Compound & Space group & Functional & Remark & Total magnetic moment per formula unit [μB] \\
\hline
FeCoRhZn & F-43m & r²SCAN & - & 4.83 \\
YbIrF7 & P21 & r²SCAN & - & 2.00 \\
tetragonal As₂CuLa & P4/nmm & PBEsol & - & 0.00 \\
cubic CdTe (cadmium telluride) & Pm3̄n & r2SCAN+rVV10 & - & 0.00 \\
cubic Br₆Cs₃Er & Fm3̄m & r²SCAN & another spin order may be lower & 3.0 \\
MnTiO2Br2 & Pmm2 & rev-vdW-DF2 & another spin order may be lower & 4.99 \\
triclinic Ba₃O₆Sb₂ & P1̄ & r²SCAN & - & 0.00 \\
Co2RuO4 & Imma & r²SCAN & the magnetic order is undecided & 0.00 \\